Br6LaRb3 [P2_1/c, no. 14]
functional: HSE06
calculated band gap: 5.83 eV

vacancy-ordered double perovskite Br6Cs2Sn [Fm-3m, no. 225], on the r2SCAN+rVV10 structure
functional: an optimally tuned hybrid with spin-orbit coupling
calculated band gap: 3.62 eV

bromellite (BeO)
functional: BEEF-vdW
calculated band gap: 7.57 eV
experiment: band gap 10.4 eV

Pb3SSe2 [P2_1/m, no. 11]
functional: HSEsol
calculated band gap: 0.73 eV

HfPdSc2 [P4/mmm, no. 123]
functional: N12-SX
calculated band gap: 0.00 eV

BPt6Y2 [Fm-3m, no. 225], on the lattice of Sc2Pt6B
functional: WC
calculated band gap: 0.00 eV

LaPdAu [Cmcm]
functional: r²SCAN
calculated band gap: 0.00 eV

Li4N2Zn(11-20) slab [R-3m, no. 166], 3.6 Å film
functional: GW (G0W0@PBEsol)
calculated band gap: 2.36 eV

CdSSe5Zn5 [Cm, no. 8], +1.2% shear strain between [001] and [010]
functional: DD-r2SCANH
calculated band gap: 2.81 eV

Cr6S8Sr [R-3, no. 148]
functional: HSE06
calculated band gap: 0.69 eV

Ba4Cl2Ge3S9 [P6_3, no. 173], on the r2SCAN+rVV10 structure
functional: HLE17
calculated band gap: 2.99 eV
experiment: band gap 2.91 eV (hexagonal)

AsCuK2 [Cmcm, no. 63]
functional: HSE06
calculated band gap: 1.88 eV

Cl6Mg2Ni [C2/m, no. 12]
functional: HSE06
calculated band gap: 4.49 eV

Ti5NbAl4 [P4/mmm]
functional: r²SCAN
calculated band gap: 0.00 eV

PdRh [R-3m, no. 166]
functional: r²SCAN
calculated band gap: 0.00 eV

C24H23NO5S [P1]
functional: HSE06
calculated band gap: 3.07 eV

Li2Se6UV2 [C2/m, no. 12]
functional: HSE06
calculated band gap: 1.45 eV

Br6Cs2W [Fm-3m, no. 225]
functional: HSE06
calculated band gap: 0.00 eV

PuGe3 [Pm-3m]
functional: r²SCAN
remark: not the ground state
calculated band gap: 0.00 eV

F2IO2Rb [Pca2_1, no. 29]
functional: HSE06
calculated band gap: 5.70 eV

Ca3GaIn2Mg3, thin (10-10)-oriented layer, about 14 Å thick (on the ordered crystal's own axes)
functional: HISS
calculated band gap: 0.00 eV

CsRbTe [P-62m, no. 189]
functional: HSEsol
calculated band gap: 2.34 eV

GePb4S5 [I4, no. 79]
functional: HSE06
calculated band gap: 0.98 eV

GeSe4Zn2 [I-4, no. 82]
functional: HSE06
calculated band gap: 2.02 eV